formula	symmetry	theory	remark	result
Ag₃SnI₂F₆	C2/m	r2SCAN	-	DOS at EF with SOC 0.45 per eV per atom
MgZn2AsClI2	Pm	GLLB-SC	doubtful	harmonic average of the effective mass of holes over crystal directions 0.400 m₀